Formula; Symmetry; Case; Method; Lowest optical phonon at the zone centre (negative if imaginary) [cm⁻¹]
hexagonal diamond Si; P63/mmc; +2% biaxial strain in the (11-20) plane, other dimensions held; HSE06; 116.5
SC16 GaAs; Pa-3; under biaxial strain of +1.5% in the (111) plane; bond-order (force field); 61.18